First-principles data

Co7B3 [P63mc] by DFT-r2SCAN -> PDOS(EF) of cobalt 3d orbitals per eV per atom of Co 0.61, PDOS(EF) of boron 2p orbitals per eV per atom of B 0.14
BaMg5Ga2 [Immm] by mBEEF (remark: doubtful: it includes the strain energy of another functional's geometry) -> formation energy per atom -0.24 eV per atom
HfPtCu [Cmcm] by DFT-r2SCAN -> elastic stiffness constant C11 264 GPa, elastic stiffness constant C12 147 GPa, elastic stiffness constant C13 144 GPa, elastic stiffness constant C22 253 GPa, elastic stiffness constant C23 134 GPa, elastic stiffness constant C33 288 GPa
SiN0.786 glass (mass density 2.637 g cm⁻³) by r²SCAN+rVV10 (remark: a learned potential made the glass) -> k_min(300 K) in the Cahill-Pohl model 1.4 W/m·K, Cahill–Pohl κ_min in the high-temperature limit 1.9 W/m·K, longitudinal acoustic (LA) sound velocity vLA 9.04 km s⁻¹, transverse speed of sound 5.35 km s⁻¹
rhombohedral InSe(0001) deposited on Te(10-10) by r²SCAN+rVV10 with HSE06 band edges -> valence-band edge of InSe above that of Te -0.96 eV, conduction-band edge of InSe above that of Te -0.25 eV
CaCr2(P2O7)2 [P1] by r²SCAN+U (remark: Some of its fitted couplings may be false, so none of these values can be relied on) -> Néel temperature 9.6 K, molecular-field ordering temperature 17 K, Curie-Weiss temperature θCW 8.9 K, magnon bandwidth 4.5 meV, largest spin-wave velocity 0.63 km s⁻¹, velocity of the slowest spin waves 0.26 km s⁻¹
RbBr2F11 [I4/mcm] by r²SCAN shifted to the HSE06 gap -> ordinary refractive index at 589 nm 1.67, index of refraction along c at a wavelength of 589 nm 1.61
TaVPt2 [Cmmm] by DFT-r2SCAN -> magnitude of the V spin magnetic moment with spin-orbit coupling 1.60 μ_B
Ca2Nb2O7 [P21] by an optimally tuned hybrid (PBE-based) -> tuned short-range Hartree–Fock exchange fraction 25.4 %, spread of the WF selected for tuning 1.17 Å²
Sr3YCr2O8 [P1] by DFT-HSE06 -> magnitude of the largest Cr magnetic moment within atomic spheres 2.35 μ_B
Rb3Pr3P4S16 [P-1], rubidium-site barium, most favourable growth environment for this defect, position 2i, (x, y, z) = (0.23, 0.42, 0.65) by r²SCAN+rVV10 with HSE06 band edges (remark: further charges may be stable) -> charge-state +1 formation energy (EF at the VB maximum) -1.10 eV
CuAu-I ordered In0.5Ga0.5As by Boltzmann equation in r²SCAN -> relative coherence contribution to the lattice thermal conductivity at room temperature (BTE, r2SCAN) 0.24 %, κph anisotropy ratio (max/min, 300 K, r2SCAN-BTE) 1.15, r2SCAN BTE phonon thermal conductivity κph in the direction of poorest heat conduction at room temperature 19.31 W/m·K, mean fractional phonon linewidth at room temperature from r²SCAN Boltzmann transport calculations 0.80 %, avg. lattice thermal conductivity (LTC) at room temperature with the r2SCAN meta-GGA 21.2 W/m·K [measured: In0.5Ga0.5As (alloy, F-43m): thermal conductivity 0.05 W/(cm K) (polycrystal, lattice part, minimum of the alloy series)]